Computed values

Compound; Space group; Method; Normalized first moment of the occupied S 3p projected density of states about EF [eV]
Y₈As₄S₃; C2/m, no. 12; r²SCAN; -5.13